Calculated properties

When HfTaMn3Co5Sb5 (R3m) is calculated with r2SCAN, the unit-cell volume (hexagonal axes) is 772.2 Å³ and the number of formula units Z is 3.

We ran r2SCAN on InNbZr₆ (Pm-3, no. 200) and found that its unit-cell volume (8 atoms) is 177.6 Å³ and its volume per atom is 22.20 Å³.

When Si2N2O (Cmc21) is calculated with PBEsol, the unit-cell volume (Z = 4) is 239.8 Å³.

When cubic perovskite potassium metatantalate is calculated with HSEsol, the unit-cell volume is 62.11 Å³ and the number of atoms in the cell is 5.

When Al₃As₂P (P3m1, no. 156) is calculated with LDA, the unit-cell volume (6 atoms) is 129.5 Å³ and the volume per atom is 21.59 Å³.

We ran PBEsol on Zr4CdGeC2 (P-6m2) and found that its unit-cell volume (8 atoms) is 136.1 Å³.

When In₂Zr₁₅Sc₃ (Pm, no. 6) is calculated with r2SCAN, the unit-cell volume (Z = 1) is 465.0 Å³.

We ran optB88-vdW on Ba3Sr3Te2Se4 (C2) and found that its unit-cell volume (Z = 2) is 858.1 Å³.

When CoIrTi₆ (I4/mmm, no. 139) is calculated with PET-OMat-S (machine-learned potential), the unit-cell volume is 249.3 Å³, the number of atoms in the cell is 16 and the volume per atom is 15.58 Å³.

When RhNi₂Cr (P4/mmm, no. 123) is calculated with r2SCAN (remark: doubtful), the unit-cell volume is 47.93 Å³ and the number of atoms in the cell is 4.

When InTlMg₁₀ (C2, no. 5) is calculated with r2SCAN, the unit-cell volume is 539.4 Å³ and the number of formula units Z is 2.

When Sr2Ca (R-3m) is calculated with PBEsol, the unit-cell volume (hexagonal axes, Z = 3) is 431.8 Å³.

When cubic Laves phase W₂Hf is calculated with PBE, the unit-cell volume is 442.0 Å³ and the number of atoms in the cell is 24.

We ran r2SCAN on HfTi2N2 (Immm) and found that its unit-cell volume is 123.3 Å³ and its number of atoms in the cell is 10.

We ran r2SCAN on Zn₃P₂F₂ (P-3m1, no. 164) and found that its unit-cell volume is 113.3 Å³ and its number of formula units Z is 1.

We ran r2SCAN on Sr2IrSiSe6 (P21) and found that its unit-cell volume (80 atoms) is 2082 Å³.

When Al₂CoRu (Fm-3m, no. 225) is calculated with r2SCAN, the unit-cell volume (16 atoms) is 197.2 Å³.

We ran HSE06 on LiAlC₂N₄ (C2/m, no. 12) and found that its unit-cell volume (16 atoms) is 157.3 Å³ and its volume per atom is 9.830 Å³.

When In₅CuSe₄S₄ (P-42m, no. 111) is calculated with r2SCAN, the unit-cell volume is 370.0 Å³, the number of atoms in the cell is 14 and the volume per atom is 26.43 Å³.

We ran GFN1-xTB (tight binding) on SnSi₃ (Fmm2, no. 42) and found that its unit-cell volume is 407.1 Å³ and its number of formula units Z is 4.

When Y₂La₂Ge₂O (I4/mmm, no. 139) is calculated with r2SCAN, the unit-cell volume is 342.0 Å³ and the number of formula units Z is 2.

We ran PBEsol on Ir₂Cr (C2/m, no. 12) and found that its unit-cell volume is 79.31 Å³ and its number of atoms in the cell is 6.

We ran LDA on MoSSe (Cm) and found that its unit-cell volume (Z = 6) is 328.8 Å³.

When Sn₂Pd (Fm-3m, no. 225) is calculated with PET-OMat-S (machine-learned potential), the unit-cell volume (12 atoms) is 283.0 Å³.